First-principles data

Crystal & Space group & Functional & Result \\
\hline
Ag1 Cl3 K2 & No. 164 & PET-MAD-S 1.6 (machine-learned potential) & unit cell volume 163.1 Å³; number of atoms in the cell 6; volume per atom 27.18 Å³ \\
Cd1 Sn1 Te4 Zn2 & No. 82 & HSE06 & unit cell volume (16 atoms) 550.5 Å³ \\
Cr1 N4 Zn3 & No. 215 & r2SCAN & unit cell volume 89.92 Å³; number of atoms in the cell 8 \\
As1 Au1 Ba2 & No. 166 & BEEF-vdW & unit cell volume (hexagonal axes) 478.9 Å³; number of formula units Z 3 \\
lithium tetrafluoroaurate & No. 12 & SevenNet-l3i5 (machine-learned potential) & unit cell volume 164.1 Å³; number of atoms in the cell 12; volume per atom 13.68 Å³ \\
Au4 Cu2 Y1 & No. 139 & PBEsol & unit cell volume 242.3 Å³; number of atoms in the cell 14; volume per atom 17.30 Å³ \\
Bi1 Cu1 Li2 & No. 225 & LDA & unit cell volume 250.7 Å³; number of atoms in the cell 16 \\
Ag3 S2 Se2 Ta1 & No. 35 & r2SCAN+rVV10 & unit cell volume (16 atoms) 448.6 Å³; volume per atom 28.04 Å³ \\
Au2 La5 Pd5 & No. 12 & r2SCAN & unit cell volume (24 atoms) 592.3 Å³ \\
barium tungstate & No. 141 & r2SCAN & unit cell volume 462.8 Å³; number of atoms in the cell 24; volume per atom 19.28 Å³ \\
Pd1 Rb2 Se2 & No. 71 & r2SCAN+SOC & unit cell volume (10 atoms) 296.1 Å³ \\
Co1 Cs2 F1 Se2 & No. 164 & PET-OMat-S (machine-learned potential) & unit cell volume (6 atoms) 151.0 Å³ \\